Computed values

tetragonal Sc3Sn2Zr (P-4m2, no. 115)
functional: DFT-PBEsol
K0: 79 GPa